First-principles data

formula & symmetry & system & functional & remark & result \\
\hline
Fe2Se3S & #6 & - & DFT-r2SCAN & signs depend on the cell's orientation & Pockels coefficient (r33) -0.27 pm/V; Pockels coefficient (r51) -0.17 pm/V; Pockels coefficient (r53) 0.15 pm/V; Pockels coefficient (r42) -0.10 pm/V \\
Li2TaO3 & #12 & Immm ordered phase & DFT-HSE06 & - & theoretical band gap 0.00 eV \\
TaS3 & #11 & n-type conduction & HSE06 + spin-orbit coupling & - & highest power factor over relaxation time (300 K) 3.9 ×10¹⁰ W/(m K² s); highest power factor over relaxation time (600 K) 10 ×10¹⁰ W/(m K² s); highest power factor over relaxation time (900 K) 15 ×10¹⁰ W/(m K² s) \\
GaP3N6 & #191 & - & r2SCAN+rVV10 & - & density 3.62 g/cm³; energy above competing phases 228 meV/atom; cohesive energy 4.53 eV/atom \\
Y2Cu2Sn & Immm & - & DFT-r2SCAN & - & net spin moment (with spin-orbit coupling) 0.67 μB per formula unit \\
CoIr5Al4 & #123 & - & DFT-r2SCAN & - & nearest neighbours (Ir–Al) 2.54 Å; nearest neighbours (Co–Ir) 2.60 Å \\
InAl3N2As2 & #8 & - & DFT-PBEsol & - & volume 16.6 Å³ per atom \\
PdZn7 & #225 & indium on the zinc site (InZn) (next to 12 Zn), sublattice concentration 1/28 & DFT-r2SCAN & doubtful & substitution energy 0.87 eV \\